First-principles data

r²SCAN gives rhombohedral SrSn(CO3)2 [No. 160] a unit cell volume (hexagonal axes) of 379.2 Å³ and a number of atoms in the cell of 30.
SevenNet-0 (machine-learned potential) predicts that HfZrO4 [No. 11] has a volume of the conventional unit cell (12 atoms) of 138.0 Å³.
r²SCAN predicts that tetragonal ZrVSi [No. 139] has a unit cell volume (12 atoms) of 197.5 Å³.
PET-OMat-S (machine-learned potential) predicts that orthorhombic MnCoB2 [No. 31] has a unit cell volume (8 atoms) of 64.48 Å³.
PET-OMAD-S (machine-learned potential) gives monoclinic Sc2AlBP4 [No. 6] a volume of the conventional unit cell (8 atoms) of 151.4 Å³.
r2SCAN+rVV10 gives 3R-WS2 [R3m] a unit cell volume (hexagonal axes, Z = 3) of 163.0 Å³.
PET-OMAD-S (machine-learned potential) predicts that monoclinic SrLiSbTe3 [No. 11] has a unit cell volume of 372.5 Å³ and a number of atoms in the cell of 12.
r²SCAN predicts that orthorhombic Y3Mg4Ni4 [No. 71] has a cell volume V of 425.9 Å³ and a number of atoms in the cell of 22.
r2SCAN+rVV10 gives tetragonal NbCo2Pt [No. 119] a cell volume (Z = 2) of 107.4 Å³.
GGA-PBEsol predicts that MgCu2GeO4 [I-4] has a cell volume V of 187.1 Å³ and a number of formula units Z of 2.
r²SCAN gives La2PdGa7 [P4mm] a volume of the conventional unit cell (10 atoms) of 201.5 Å³ and a volume per atom of 20.15 Å³.
GGA-PBEsol gives SrPt2Ga [R-3m] a cell volume (hexagonal axes, Z = 3) of 259.7 Å³ and a volume per atom of 21.64 Å³.
r2SCAN+U+rVV10 gives triclinic CuMgTeSe3O10 [No. 1] a unit cell volume (16 atoms) of 215.0 Å³.
r²SCAN gives hexagonal YPd2Mg3 [No. 191] a unit cell volume of 119.8 Å³, a number of atoms in the cell of 6 and a volume per atom of 19.96 Å³.
HSE gives trigonal IrPtCu2Al4 [No. 156] a cell volume of 117.4 Å³ and a number of formula units Z of 1.
r2SCAN+rVV10 gives orthorhombic TaVO5 [No. 65] a conventional cell volume (28 atoms) of 476.4 Å³.
r²SCAN predicts that Co3BeSi2P2 [R-3m] has a cell volume (hexagonal axes) of 274.6 Å³, a number of atoms in the cell of 24 and a volume per atom of 11.44 Å³.
r2SCAN+rVV10 gives rhombohedral RbNaNb2Se4 [No. 160] a unit-cell volume (hexagonal axes) of 524.6 Å³ and a number of formula units Z of 3.
GGA-PBEsol gives trigonal SiC [No. 156] a cell volume V of 103.5 Å³ and a number of formula units Z of 5.
r²SCAN predicts that tetragonal MoRu2Si [No. 123] has a volume of the unit cell (Z = 1) of 53.67 Å³.
r²SCAN gives tetragonal La2ZrTi4N8 [No. 139] a unit cell volume (30 atoms) of 378.6 Å³.
r²SCAN predicts that MgZrAu2Si2 [P-6m2] has a cell volume (Z = 1) of 105.2 Å³.
PET-OMAD-S (machine-learned potential) gives chalcopyrite MgSiP2 [No. 122] a cell volume V of 331.4 Å³ and a number of formula units Z of 4.
DFT-LDA gives tetragonal Ga2Al [No. 123] a cell volume V (Z = 1) of 51.80 Å³.
PET-OMat-S (machine-learned potential) predicts that orthorhombic Rb2PbSb2 [No. 72] has a volume of the unit cell (Z = 4) of 932.4 Å³ and a volume per atom of 46.62 Å³.
GFN1-xTB (tight binding) gives Ga7As6Sb [I-4m2] a unit cell volume of 693.8 Å³ and a number of atoms in the cell of 28.
r2SCAN+rVV10 gives C10H13BrO4S [P-1] a volume of the conventional unit cell of 558.0 Å³ and a number of formula units Z of 2.
rev-vdW-DF2 gives monoclinic BiSbS4 [No. 8] a unit cell volume (24 atoms) of 567.0 Å³.
LAK gives hexagonal CuIn [No. 187] a unit cell volume (2 atoms) of 37.64 Å³.
WC predicts that orthorhombic AgCuSn2 [No. 58] has a conventional cell volume (Z = 2) of 165.6 Å³.
r²SCAN gives orthorhombic Na2PdS2 [No. 36] a volume of the unit cell of 398.6 Å³ and a number of atoms in the cell of 20.
MACE-MPA-0 (machine-learned potential) predicts that orthorhombic AlBN2 [No. 26] has a conventional cell volume of 64.57 Å³ and a number of formula units Z of 2.